(001)-oriented orthorhombic molybdenum hemicarbide surface, Mo-terminated, with C beneath
functional: r2SCAN
azimuthally averaged tensile surface stress: 2.8 N/m

(100)-oriented Ba2YGaTe5 surface (Cmc21), terminated by half a plane of Ba2YGaTe5, with Ba2YGaTe5 beneath
functional: r2SCAN+rVV10
azimuthally averaged tensile surface stress: 0.2 N/m

(10-10)-oriented beryllium selenide surface (P63/mmc), Se-terminated, with 2 Be beneath
functional: r2SCAN
azimuthally averaged tensile surface stress: 1.7 N/m

(001)-oriented CaNi2Ge2 surface (I4/mmm), terminated by half a plane of Ca, with Ge beneath
functional: r2SCAN
azimuthally averaged tensile surface stress: 0.1 N/m